Computed values

r2SCAN meta-GGA gives orthorhombic TaTiCuO5 (Pnma, no. 62) a bulk modulus K of 114 GPa. r2SCAN+D3(BJ)-ATM+SOC gives V2GaC (P63/mmc) (-1% biaxial strain in the (0001) plane) a density of states within about 0.2 eV of the Fermi energy of 0.557 states/eV per atom, a strain energy per atom of 2.523 meV atom⁻¹ and a ⟨σ∥⟩ (tension positive) of -3.504 GPa.